Compound  Symmetry  Method  Result
ReB2  P6/mmm  r2SCAN  unit cell volume (Z = 1) 25.92 Å³; volume per atom 8.640 Å³
Sr2ScTaO6  Pmm2  WC  unit cell volume (10 atoms) 131.2 Å³